Simulation summary

- NaCl-type BaSe: revPBE+D3 energy of formation -2.10 eV/atom; vs measured: formation enthalpy = -89 kcal/mol (298.15 K)
- AsO2 (space group P-1, no. 2): r2SCAN+rVV10 energy of formation -1.26 eV/atom; vs measured: As2O4 (phase not stated): formation enthalpy = -189.7 kcal/mol (298 K)
- MgTi2Mo (space group P4/mmm): DFT-PBEsol energy of formation -0.02 eV/atom
- Cu2Sc2Ba2Te3Se3 (space group Cm, no. 8): BEEF-vdW (remark: doubtful: it includes the strain energy of another functional's geometry) energy of formation -1.32 eV/atom
- Na3PO4·3H2O (space group R3, no. 146): DFT-r2SCAN energy of formation -1.68 eV/atom
- NiHf4Ge (space group I422, no. 97): DFT-r2SCAN energy of formation -0.47 eV/atom
- Mg2SeTe (space group R-3m, no. 166): LAK energy of formation -1.01 eV/atom
- Rb2BaNb2O7 (space group Fmm2): DFT-r2SCAN energy of formation -2.86 eV/atom
- Sr3Ir2O8 (space group P-62c): DFT-r2SCAN energy of formation -1.98 eV/atom
- Ga2YSr2S6F (space group P-421m, no. 113): r2SCAN+rVV10 energy of formation -1.88 eV/atom
- Sn2PtRhBa (space group P4/nmm, no. 129): DFT-r2SCAN energy of formation -0.78 eV/atom
- Bi6ScNb3O18 (space group P1): DFT-r2SCAN energy of formation -2.18 eV/atom
- CaCo3SiGe3O12 (space group R-3): MS1 (remark: doubtful: it includes the strain energy of another functional's geometry) energy of formation -1.81 eV/atom
- BeCd6Te7 (space group R3): DFT-HSE06 energy of formation -0.56 eV/atom
- CaCu2Zn2 (space group I4/mmm): DFT-r2SCAN energy of formation -0.16 eV/atom
- RhNi4Cu15 (space group P4/mmm): MACE-MPA-0 (machine-learned potential) energy of formation 0.02 eV/atom
- ZnCs2Ge3Se8 (space group P212121, no. 19): BEEF-vdW energy of formation -0.68 eV/atom
- IrNi3Sc4 (space group Pmmm, no. 47): DFT-r2SCAN energy of formation -0.64 eV/atom
- Li2Si2O5·10H2O (space group C2): DFT-r2SCAN energy of formation -1.43 eV/atom
- Sr3TeO4Br2 (space group Amm2, no. 38): DFT-r2SCAN energy of formation -2.45 eV/atom
- Y3Ni2Cu4 (space group C2/m): DFT-r2SCAN energy of formation -0.26 eV/atom
- C10H10Na2O8S2 (space group P21/c): r2SCAN+rVV10 energy of formation -0.72 eV/atom
- Heusler MnPd2Ge (space group Fm-3m): DFT-r2SCAN energy of formation -0.44 eV/atom
- NaAgBiSnO6 (space group C2): DFT-r2SCAN energy of formation -1.06 eV/atom
- RhNi3Ca2Sb4 (space group P-4m2, no. 115): DFT-r2SCAN energy of formation -0.58 eV/atom
- In2AlZn3Y3La3 (space group Imm2, no. 44): DFT-r2SCAN energy of formation -0.45 eV/atom
- InZnCu (space group F-43m, no. 216): PET-OMAD-S (machine-learned potential) energy of formation 0.04 eV/atom
- Hf3S3Se2Te (space group R3): DFT (LDA) (remark: doubtful: it includes the strain energy of another functional's geometry) energy of formation -1.48 eV/atom
- AuGeS (space group Amm2, no. 38): DFT-r2SCAN energy of formation -0.11 eV/atom
- SmIrGe2 (space group Immm): DFT-r2SCAN energy of formation -0.89 eV/atom
- RhNiF6 (space group R-3, no. 148): r2SCAN+U energy of formation -1.95 eV/atom
- VWZrN2 (space group Cc, no. 9): DFT-HSE06 (remark: doubtful: it includes the strain energy of another functional's geometry) energy of formation -0.89 eV/atom